crystal  symmetry  method  mean free path of electrons at 300 K [nm]
BaMg2Si2  I4/mmm  phonons alone in PBEsol, at 300 K  10.0
LaRhSi  P2_13  phonons alone in PBEsol, at 300 K  4.9
anti-NiAs-type rhodium monoboride  -  phonons alone in PBEsol, at 300 K  25.1
zirconium carbosulfide MAX phase  -  phonons alone in PBEsol, at 300 K  23.1
ordered LiMg0.5Zn0.5  F-43m  phonons alone in PBEsol, at 300 K  10.8
La2IrI  P63/mmc  phonons alone in PBEsol, at 300 K  10.4
Mg2PdAg  Fm-3m  phonons alone in PBEsol, at 300 K  22.1
TaPt2  Cmcm  phonons alone in PBEsol, at 300 K  8.0